At the PBEsol level, TiSi<sub>2</sub>O<sub>6</sub> (C2, #5) shows a unit cell volume (18 atoms) of 265.6 Å³.

According to AM05, α-Mg<sub>3</sub>Sb<sub>2</sub> has a unit cell volume of 129.1 Å³ and a number of formula units Z of 1.

At the r²SCAN level, AcPt2 (P6/mmm) shows a unit cell volume of 73.77 Å³ and a number of formula units Z of 1.

At the PBEsol level, InNaO<sub>2</sub> (R-3m, #166) shows a unit cell volume (hexagonal axes, 12 atoms) of 149.3 Å³.